Simulation summary

Compound, Space group, Theory, Result
ZnNi2O4, I41/a, r2SCAN+U, vib. free energy (50 K) 71 meV/atom; vib. free energy (100 K) 70 meV/atom; vib. free energy (200 K) 64 meV/atom; vib. free energy (298 K) 50 meV/atom; vib. free energy (600 K) -26 meV/atom; vib. free energy (1000 K) -182 meV/atom
Sn6PSe3S2, C2/m, r2SCAN+rVV10, ε2 at 0.5 eV excluding the intraband (Drude) term 12; ε2 at 0.75 eV excluding the intraband (Drude) term 4.5; ε2 at 1 eV excluding the intraband (Drude) term 7.4; ε2 at 1.25 eV excluding the intraband (Drude) term 14; ε2 at 1.5 eV excluding the intraband (Drude) term 22; ε2 at 2 eV excluding the intraband (Drude) term 34